r²SCAN predicts that WMo intermetallic (space group Cmmm) has a volume of the conventional unit cell of 63.08 Å³ and a number of formula units Z of 2. DFT-LDA predicts that Hf3TaCN3 (space group P4/mmm) has a volume of the unit cell of 88.53 Å³, a number of formula units Z of 1 and a volume per atom of 11.07 Å³. PBE+U gives LiLaZrTiO6 (space group P2/m) a unit cell volume of 127.1 Å³ and a number of formula units Z of 1. PET-OMat-S (machine-learned potential) predicts that scandium iron gallium carbide (Sc2FeGaC) (space group P4/mmm) has a cell volume (5 atoms) of 75.56 Å³. DFT-LDA gives 4H-SnS2 a conventional cell volume of 131.1 Å³, a number of atoms in the cell of 6 and a volume per atom of 21.86 Å³. r²SCAN gives Sc2AsS (space group C2/m) a volume of the conventional unit cell (8 atoms) of 153.0 Å³. r²SCAN predicts that titanium tungsten indium carbide (TiWInC) (space group P-6m2) has a unit cell volume (Z = 2) of 116.7 Å³. optB88-vdW predicts that La4Cu6MnS10 (space group P-1) has a cell volume V (Z = 1) of 409.3 Å³ and a volume per atom of 19.49 Å³. r²SCAN predicts that PtAu2Cu intermetallic (space group Cmmm) has a unit cell volume of 124.8 Å³ and a number of formula units Z of 2. r²SCAN gives indium gallium selenide (In3GaSe4) (space group Cmmm) a cell volume V of 391.0 Å³ and a number of formula units Z of 2. r²SCAN predicts that BeGa2SiAs4 (space group I-4) has a unit cell volume (Z = 2) of 331.5 Å³. r2SCAN+rVV10 predicts that indium oxide (In2O3) (space group Cmc2_1) has a cell volume of 371.6 Å³, a number of atoms in the cell of 20 and a volume per atom of 18.58 Å³. MACE-MPA-0+D3(BJ) (machine-learned potential) predicts that barium titanium tin oxide (Ba2TiSnO6) (space group Fm-3m) has a unit cell volume (40 atoms) of 539.8 Å³ and a volume per atom of 13.49 Å³. PET-OMat-S (machine-learned potential) predicts that TaPd2Au intermetallic (space group I4/mmm) has a volume of the unit cell (8 atoms) of 129.2 Å³. BLYP predicts that RbClF (space group I4/mmm) has a unit cell volume of 329.0 Å³ and a number of atoms in the cell of 12. rVV10 predicts that tin bismuth niobium oxide (Sn2BiNbO6) (space group Pmm2) has a unit-cell volume (10 atoms) of 170.5 Å³. PET-OMAD-S (machine-learned potential) predicts that Al6Sb5Bi (space group P-4m2) has a cell volume of 355.1 Å³ and a number of atoms in the cell of 12. MACE-MPA-0 (machine-learned potential) gives nickel zinc germanide (Ni12ZnGe3) (space group Im-3m) a cell volume (32 atoms) of 364.8 Å³. PET-OMAD-S (machine-learned potential) predicts that MgCdZnHgS4 (space group I-4) has a conventional cell volume of 364.3 Å³ and a number of formula units Z of 2. r²SCAN predicts that silver magnesium indium sulfide (AgMg2InS4) (space group Cm) has a unit cell volume (16 atoms) of 377.4 Å³. HSE06+D3 predicts that zinc-blende HgS has a volume of the conventional unit cell of 199.5 Å³, a number of atoms in the cell of 8 and a volume per atom of 24.94 Å³. r²SCAN predicts that lithium manganese titanium oxide (LiMnTiO4) (space group P4_322) has a volume of the conventional unit cell (28 atoms) of 293.7 Å³ and a volume per atom of 10.49 Å³. rev-vdW-DF2 gives rock-salt HfN a volume of the unit cell (8 atoms) of 92.03 Å³. rSCAN gives rock-salt BaS (space group Fm-3m) a unit cell volume (8 atoms) of 266.4 Å³.